Calculated properties

r²SCAN gives Si3N4 (silicon nitride) (P63/m) a cell volume of 606.5 Å³, a number of atoms in the cell of 56 and a volume per atom of 10.83 Å³.
r²SCAN predicts that BaCuP2O7 (P-1) has a cell volume (22 atoms) of 285.3 Å³ and a volume per atom of 12.97 Å³.
r²SCAN+D4 gives 36H-SiC (P3m1) a cell volume (72 atoms) of 739.0 Å³ and a volume per atom of 10.26 Å³.
rev-vdW-DF2 predicts that TaW3S8 (Pmm2) has a cell volume (Z = 1) of 218.8 Å³ and a volume per atom of 18.24 Å³.
GGA-PBEsol predicts that RhNi3Pd2 (P4/mmm) has a cell volume (6 atoms) of 74.72 Å³.
PET-OMat-S (machine-learned potential) predicts that ZnPd2Si2 (C2/m) has a cell volume of 163.4 Å³ and a number of formula units Z of 2.
HSE predicts that B2 VRu (Pm-3m) has a cell volume of 26.20 Å³ and a number of atoms in the cell of 2.
GGA-PBEsol gives W2Mo5Co (Pmmm) a cell volume of 118.8 Å³ and a number of formula units Z of 1.
GGA-PBEsol predicts that Y2Tl2TeS3 (Cm) has a cell volume of 430.7 Å³ and a number of atoms in the cell of 16.
PET-MAD-S 1.6 (machine-learned potential) gives Ge3Si (C2/m) a cell volume of 354.5 Å³ and a number of formula units Z of 4.
r²SCAN gives Sc4As3 (I-43d) a cell volume of 547.4 Å³ and a number of atoms in the cell of 28.
optB86b-vdW predicts that Mg3Cu4Al (P4/mmm) has a cell volume of 117.6 Å³ and a number of atoms in the cell of 8.